According to GGA-PBEsol, NaLu2NbO6 (P21/c) has a calculated bandgap energy of 3.67 eV.
According to HSE03, the (110) facet of Au2Al (Fm-3m) (12.7 Å thick film) (remark: doubtful: it includes the strain energy of another functional's geometry) has a specific surface energy of 0.87 J m-2.
According to r2SCAN + spin-orbit coupling, Si2Te (Cmcm) (remark: The undoped crystal's own electrons and holes change the coefficient by 10 μV/K or more up to 10²⁰ per cm³ at 300 K, up to 10²⁰ at 600 K and up to 10²⁰ at 900 K, and the second set's often at heavier doping and lower temperature too. Those values, of which some even have their sign reversed, hang on the overlap, and on giving electrons and holes the same relaxation time. r2SCAN can close a real gap. HSE06 gives these bands a gap of 0.05 eV) has a relaxation-time-normalized electrical conductivity of the undoped crystal parallel to the a axis at 300 K of 30 ×10¹⁸ per Ω m s, a relaxation-time-normalized electrical conductivity of the undoped crystal parallel to the a axis at 600 K of 39 ×10¹⁸ per Ω m s, a relaxation-time-normalized electrical conductivity of the undoped crystal parallel to the a axis at 900 K of 50 ×10¹⁸ per Ω m s, a b-axis electrical conductivity per relaxation time σ/τ of the undoped material at 300 K of 6.8 ×10¹⁸ per Ω m s, a b-axis electrical conductivity per relaxation time σ/τ of the undoped material at 600 K of 8.3 ×10¹⁸ per Ω m s and a b-axis electrical conductivity per relaxation time σ/τ of the undoped material at 900 K of 11 ×10¹⁸ per Ω m s.
According to r2SCAN+rVV10, Cs2BeHfTe4 (Fddd) has a n(Cs 5p) per atom summed over filled states of 6.0, a VBM-referenced center of mass of the occupied Cs 5p partial DOS of -8.53 eV, a n(Hf 5d) per atom summed over filled states of 2.9, a n(Te 5s) per atom summed over filled states of 1.7, a VBM-referenced center of mass of the occupied Te 5s partial DOS of -10.37 eV and a n(Te 5p) per atom summed over filled states of 4.6.
According to HSE, Pt4Br7F9 (P2) has a calculated bandgap energy of 1.70 eV.
At the HSE level, ZnSO4 (F-43m) shows a calculated bandgap energy of 6.50 eV.
According to r²SCAN, MgRhTeO6 (P-31c) has a Te-site Vzz of 5.69 ×10²¹ V/m², a tellurium electric field gradient (EFG) asymmetry parameter of 0.00, an O-site Vzz of -11.1 ×10²¹ V/m², an oxygen electric field gradient (EFG) asymmetry parameter of 0.59, a magnitude of CQ(O) of 6.86 MHz and a highest O NQR frequency of 1.94 MHz.
At the r2SCAN+rVV10 with HSE06 band edges level, F on S's site in Ag3TaS4 (P-43m) (in the growth that favours it most) shows a defect formation energy of the +1 charge state for EF at the valence band edge of 0.89 eV, a defect formation energy of the 0 charge state for EF at the valence band edge of 2.55 eV and a defect formation energy of the -1 charge state for EF at the valence band edge of 4.27 eV.
According to r2SCAN + spin-orbit coupling, holes in Sc2(SeO3)2(SeO4) (P21/c) (remark: The holes are so heavy that they may hop rather than move in bands, which the calculation assumes) has a maximum PF/τ at 300 K of 6.2 ×10¹⁰ W/(m K² s), a maximum PF/τ at 600 K of 5.7 ×10¹⁰ W/(m K² s) and a maximum PF/τ at 900 K of 5.3 ×10¹⁰ W/(m K² s).
According to HSE06 + spin-orbit coupling, free carriers (electrons) in YCuZnAs2 (P3m1) has a peak thermoelectric power factor per relaxation time at 300 K for a thermopower magnitude of 100 μV/K or more of 12 ×10¹⁰ W/(m K² s).
At the r²SCAN level, Th2PaN3 (C2/m) shows a calculated SOC-corrected band gap of 0.00 eV.
At the MACE-MPA-0 (machine-learned potential) level, Ba2Y2O5 (C2/m) shows a VRH shear modulus G of 38.93 GPa, a Young's modulus (Voigt–Reuss–Hill average) of 103.0 GPa, a Poisson's ratio νH in the Hill approximation of 0.322, an isotropic aggregate VP of 5.211 km/s, a transverse wave speed cT in a polycrystalline solid of 2.668 km/s and an elastic Debye temperature θD of 339.7 K.
At the r2SCAN with HSE06's shift level, amorphous Hf80Y11Lu9 oxide (remark: a learned potential made the glass) shows a calculated Tauc optical gap of 5.625 eV and a refractive index (633 nm) of 2.059.
According to r²SCAN, ScNi9Sn2 (P4/mmm) has a total spin magnetic moment with spin-orbit coupling of 1.05 μB per formula unit.
At the HSE level, Na2TlLaCl6 (R3) shows a calculated minimum direct band gap of 5.45 eV, a calculated SOC-corrected band gap of 5.16 eV and a calculated Eg^dir (with SOC) of 5.16 eV.
At the r²SCAN level, BaSrSi (Pnma) (at T = 300 K) shows a lattice thermal conductivity along the a axis of 1.2 W/(m·K), a lattice thermal conductivity κl in the b direction of 1.4 W/(m·K) and a lattice thermal conductivity along the c axis of 1.1 W/(m·K).
According to r2SCAN+rVV10, Cs4Os2OCl10 (Pbca) has a n(Cs 5p) per atom summed over filled states of 6.0, a VBM-referenced center of mass of the occupied Cs 5p partial DOS of -7.41 eV, a n(Os 5d) per atom summed over filled states of 6.0, a VBM-referenced center of mass of the occupied Os 5d partial DOS of -2.81 eV, a n(O 2p) per atom summed over filled states of 4.5 and a VBM-referenced center of mass of the occupied O 2p partial DOS of -6.74 eV.
At the HSE06 + spin-orbit coupling level, free carriers (electrons) in InGaSnO5 (P2/m) shows a maximum PF/τ at 300 K of 2.1 ×10¹⁰ W/(m K² s), a maximum PF/τ at 600 K of 5.9 ×10¹⁰ W/(m K² s) and a maximum PF/τ at 900 K of 11 ×10¹⁰ W/(m K² s).
According to r²SCAN, AlBN2 (P3m1) has a lowest zone-center optical phonon frequency (negative if imaginary) of 318.2 1/cm, a mean κ_lat (T = 300 K) of 23.23 W/(m·K), a lattice contribution to the thermal conductivity normal to the c axis at 300 K of 17.31 W/(m·K), a c-axis phonon thermal conductivity κph at T = 300 K of 35.06 W/(m·K) and an average lattice thermal conductivity of the isotopically pure crystal at 300 K of 23.38 W/(m·K).
At the mBEEF level, Zn2GaAl (C2/m) (at 4 GPa) shows a N(E) within ~0.2 eV of EF of 0.288 states/eV per atom and an average electron speed at the Fermi level of 14.10 10⁵ m/s.
At the r²SCAN level, CaMo13P9 (P-6m2) shows an unscreened free-electron (Drude) plasma energy of 2.30 eV, a lowest unscreened intraband plasma energy over electric-field directions of 1.91 eV, a lowest plasmon frequency of 21.97 eV, a solar absorptance of an opaque sample of 41 %, a VLT (10 nm film) of 20 % and a spectral width of the hyperbolic regime of 0.00 eV.
At the r²SCAN level, PdCu6 (R-3m) shows an unscreened free-electron (Drude) plasma energy of 7.51 eV, a lowest unscreened intraband plasma energy over electric-field directions of 7.15 eV, a −ε1/ε2 at 633 nm of 0.98, a solar absorptance of an opaque sample of 24 %, a VLT (10 nm film) of 33 % and a spectral width of the hyperbolic regime of 0.00 eV.
According to r2SCAN+rVV10 shifted to the HSE06 gap, PaS2Cl (Cmcm) has a refractive index extrapolated to infinite wavelength of 3.00, an electronic contribution to the dielectric constant of 8.98, a refractive index at a wavelength of 589 nm of 3.32, a long-wavelength refractive-index anisotropy of 0.858, a refractive-index anisotropy at 589 nm of 0.857 and a direct optical absorption onset E_onset at 1 μm⁻¹ of 1.37 eV.
According to r²SCAN, LaPdPtIn (P-3m1) has a mean atomic volume of 22.1 Å^3/atom.
At the HSE level, the complex formed by a substitutional B impurity at the Si site and a substitutional B impurity at the Si site in beta-silicon nitride shows an E_bind for (B_Si-B_Si)[1-] from B_Si[1-] + B_Si[0] (isolated defects minus complex) of 0.36 eV and an E_bind for (B_Si-B_Si)[2-] from B_Si[1-] + B_Si[1-] (isolated defects minus complex) of -0.75 eV.
At the r2SCAN+rVV10 level, CsNaHgTe2 (I-4m2) shows a Hg–Te nearest-neighbor distance of 2.96 Å, a Na–Te nearest-neighbor distance of 2.96 Å and a Cs–Te nearest-neighbor distance of 3.98 Å.
According to r²SCAN, Ba3Yb4O9 (R3) has a net magnetic moment μ of 0.25 μ_B/atom.
According to r²SCAN, Ag2ZnGa (Imm2) (remark: metallic, and in good metals electrons carry most of the heat) has a Pugh's ratio B/G of 2.62, a longitudinal speed of sound of 4.03 km/s, a transverse elastic wave velocity vt of 2.02 km/s, an average sound velocity of 2.27 km/s, a Debye temperature TD of 267 K and a minimum lattice thermal conductivity of 0.70 W/(m·K).
At the PET-MAD-S 1.6 (machine-learned potential) level, MgHgTe2 (Pmn21) (at 3 GPa) shows a mean atomic volume of 32.3 Å^3/atom.
According to r²SCAN, Ti4ZnIn3 (P4/mmm) (non-spin-polarized) has a mean atomic volume of 18.0 Å^3/atom.
At the r²SCAN level, Tm2O2(CN2) (P-3m1) (remark: 4f levels left out) shows an energy above the ground-state hull of 0.0 meV per atom and a D_calc of 7.38 g/cm³.
At the r2SCAN+rVV10 level, Na4La3CeS8 (R-3m) shows a root-mean-square displacement of sulfur along the c axis at 298 K of 0.103 Å and a u_rms of S perpendicular to c at 298 K of 0.097 Å.